First-principles data

- In2Ga3P4As in Imm2: DFT (PBEsol) K_0 74 GPa
- Co3 Ga4 Mn1 in P4/mmm: r2SCAN meta-GGA K_0 146 GPa
- Ca5 Ga1 Zn2 in I4/mcm: r2SCAN meta-GGA K_0 32 GPa
- dihafnium silicide (Hf2Si) in P-62m: HSE06 hybrid DFT K_0 146 GPa
- Mg2 Pb1 Se1 Sn1 Te3 in Pm: SevenNet-l3i5 (machine-learned potential) K_0 29 GPa
- InGaSeS in P3m1: r²SCAN+rVV10 K_0 30 GPa
- C4 Cr3 Nb1 in Pm-3m: HISS K_0 270 GPa
- CoAs2 in P21/c: r2SCAN meta-GGA K_0 142 GPa
- Cr1 N3 Zn2 in Cmc21: r2SCAN meta-GGA K_0 172 GPa
- Er2 Ni1 Sn6 in Cmmm: r2SCAN meta-GGA K_0 71 GPa
- rock-salt yttrium(III) nitride in Fm-3m: r2SCAN meta-GGA K_0 170 GPa
- Co1 Ru4 in Immm: PET-OMat-S (machine-learned potential) K_0 261 GPa
- La1 Mg2 Ni3 in P6/mmm: r2SCAN meta-GGA K_0 82 GPa
- Cu1 Hf1 Pt1 in Cmcm: r2SCAN meta-GGA K_0 183 GPa
- Ru4 Ta5 V1 in P4/mmm: r2SCAN meta-GGA K_0 251 GPa
- Mg2NbO2F3 in Pm: r2SCAN meta-GGA K_0 84 GPa
- Ag1 Mg1 Pd1 Y1 in F-43m: r2SCAN meta-GGA K_0 83 GPa
- BiGaAlSe4 in P4/nnc: r²SCAN+rVV10 K_0 26 GPa
- F1 Gd1 Mo1 O4 in P21/c: r²SCAN+U K_0 86 GPa
- Ca1 Ge1 Ir1 Pt1 Si1 in Pmm2, 1 + 1 superlattice: SevenNet-0 (machine-learned potential) K_0 127 GPa
- Ca1 In2 Na1 S4 in Imma: r2SCAN meta-GGA K_0 53 GPa
- LaNi4Ga in Cmmm: HSE06 hybrid DFT K_0 133 GPa
- Cd2 O3 Sr1 in Immm: r2SCAN meta-GGA K_0 123 GPa
- In2TeS4 in I4/m: r²SCAN+rVV10 K_0 27 GPa